Simulation summary

fluorite-type CoSi2 [#225]
functional: DFT (r2SCAN)
mean Bader basin volume (Co): 13.3 Å³
mean Bader basin volume (Si): 12.1 Å³

Sc4Ga2Al5 [P2/m]
functional: DFT (r2SCAN)
nearest neighbours (Ga–Ga): 2.56 Å
nearest neighbours (Ga–Al): 2.68 Å
nearest neighbours (Al–Al): 2.73 Å
nearest neighbours (Sc–Ga): 2.84 Å

(NH4)4(H6TeO6)2(P4O12)·2H2O [P-1]
functional: r²SCAN+rVV10
energy above hull: 40 meV/atom
cohesive energy: 3.96 eV/atom
density: 2.29 g/cm³
formation energy with spin-orbit coupling: -1.210 eV/atom

Ga4SSe3 [#186]
functional: r²SCAN+rVV10
elastic constant (C11): 108 GPa
elastic constant (C12): 28.9 GPa
elastic constant (C13): 10.2 GPa
elastic constant (C33): 34.4 GPa
elastic constant (C44): 9.2 GPa

IrMn2S6 [#2]
functional: r²SCAN+rVV10
elastic constant (C11): 164 GPa
elastic constant (C12): 19.0 GPa
elastic constant (C13): 28.6 GPa
elastic constant (C22): 47.4 GPa
elastic constant (C23): 39.4 GPa
elastic constant (C33): 84.3 GPa

La2RhSr [#160]
functional: DFT (r2SCAN)
resistivity times mean free path along worst axis: 74.1 ×10⁻¹⁶ Ω m²

Br6InTlV [#163]
functional: hybrid DFT (HSE06)
calculated least direct gap: 2.61 eV
calculated band gap with spin-orbit coupling: 2.53 eV

Ba2Ge2Ir [#12]
functional: DFT (r2SCAN)
remark: metallic, and in good metals electrons carry most of the heat
bulk over shear modulus: 1.93
longitudinal sound speed: 3.01 km/s
transverse sound speed: 1.67 km/s
mean sound speed: 1.86 km/s
Debye temperature: 180 K
minimum lattice thermal conductivity: 0.38 W/(m K)

2H-Se2W, Re at the W position neighboring a missing W atom
functional: DFT (r2SCAN)
transition level above valence band (0/-1): 0.32 eV
transition level above valence band (-1/-2): 0.78 eV

AlN6Sc3Y2 [#5], Zr at the Sc position (site 2 of 3), substitution level 1/12
functional: hybrid DFT (HSE06)
remark: doubtful: it includes the strain energy of another functional's geometry
substitution energy: 0.13 eV

defect chalcopyrite Ga2HgS4
functional: r²SCAN-L
calculated least direct gap: 1.81 eV
measured: smallest direct gap 2.84 eV

AgAuBr6Rb2 [#139]
functional: hybrid DFT (HSE06)
calculated least direct gap: 0.83 eV
calculated band gap with spin-orbit coupling: 0.73 eV
calculated least direct gap with spin-orbit coupling: 0.86 eV